Crystal & Space group & Method & Remark & Result \\
\hline
Ir2Nb3Hf3 & Pmm2 & HSE06 hybrid DFT & - & cell volume V 144.2 Å³; number of formula units Z 1 \\
Tl4SF2 & Cmcm & r2SCAN+rVV10 & - & unit cell volume 678.4 Å³; number of formula units Z 4 \\
hexagonal magnesium diboride & - & r2SCAN meta-GGA & - & cell volume V 28.65 Å³; number of atoms in the cell 3 \\
Ni7Mo & Fm-3m & MS-PBEl & doubtful & unit cell volume (Z = 4) 353.9 Å³ \\
LaZnGa & P4/nmm & revTPSS & - & unit cell volume (Z = 2) 134.7 Å³ \\
Ni2CaSiAs & I4mm & r2SCAN meta-GGA & - & cell volume V 155.8 Å³; number of formula units Z 2 \\
RhNiMo2 & Pmm2 & r2SCAN meta-GGA & - & conventional cell volume 55.03 Å³; number of atoms in the cell 4 \\
ZrSiC2 & P3m1 & GGA-PBEsol & - & volume of the unit cell (Z = 3) 157.5 Å³ \\
CuNi2Ti3 & P-3m1 & MACE-MPA-0 (machine-learned potential) & - & volume of the conventional unit cell 84.21 Å³; number of formula units Z 1; volume per atom 14.03 Å³ \\
In2SbP & P-4m2 & PBE+D3 & - & unit-cell volume 123.8 Å³; number of formula units Z 1; volume per atom 30.95 Å³ \\
Sb2RuFeO6 & Pmm2 & GGA-PBE & doubtful & unit cell volume 137.4 Å³; number of atoms in the cell 10 \\
Mn2EuSb2 & P-3m1 & r2SCAN meta-GGA & - & cell volume V (Z = 1) 136.2 Å³; volume per atom 27.24 Å³ \\